| Compound | Symmetry | Case | Theory | Remark | Result |
|---|---|---|---|---|---|
| FeLiF6 | R-3, No. 148 | - | PET-OMat-S (machine-learned potential) | - | lowest zone-centre optic mode frequency (negative when imaginary) 92.15 cm⁻¹ |
| BiYO3 | Pnma, No. 62 | antisite Bi on the Y sublattice (BiY), under the most favorable growth conditions for the defect | r2SCAN with HSE06 band edges | further charges may be stable | charge-state 0 formation energy (EF at the VB maximum) 0.38 eV |
| Al5RuZr | P4/mmm, No. 123 | - | r²SCAN | - | volume-normalised absorption cross-section of a small spherical particle in water over 400–700 nm 16 μm²/μm³; volume-normalised absorption cross-section of a small spherical particle in water over 700–1350 nm 8.1 μm²/μm³ |
| NiZrAsH | P-6m2, No. 187 | - | r²SCAN | - | ΔHf -0.8 eV atom⁻¹ |
| Ca4LaO(BO3)3 | Cm | - | r²SCAN | - | Vzz at the La nucleus 12.6 ×10²¹ V/m²; EFG asymmetry parameter η at the La site 0.84; unsigned quadrupole coupling constant (QCC) of La 62.8 MHz; max. NQR freq. (La) 12.4 MHz |
| Cu2GeSe3 | Cc, No. 9 | Ge-site Al (AlGe), under the most favorable growth conditions for the defect | r2SCAN with HSE06 band edges | further charges may be stable | defect formation enthalpy with the Fermi energy at midgap 0.32 eV |
| In3Pt12Mg | P4/mmm, No. 123 | - | r²SCAN | - | volume 16 A^3/atom |
| VPuCsI6 | P312, No. 149 | - | r2SCAN+U | - | minimum vanadium–iodine bond distance d_min 2.90 Å; minimum plutonium–iodine bond distance d_min 3.11 Å; minimum cesium–iodine bond distance d_min 3.87 Å |